Calculated properties

1. Mg2CoRh9 [P4/mmm, no. 123]: r²SCAN nearest-neighbour Co–Rh distance 2.64 Å, minimum Rh–Rh interatomic distance 2.64 Å, nearest-neighbour Mg–Rh distance 2.68 Å
2. Na2CuV2O4F6·2H2O [P21/c, no. 14]: r²SCAN nearest-neighbour O–H distance 0.98 Å, nearest-neighbour V–O distance 1.60 Å, nearest-neighbour V–F distance 1.86 Å, nearest-neighbour Cu–O distance 1.93 Å, nearest-neighbour Na–F distance 2.24 Å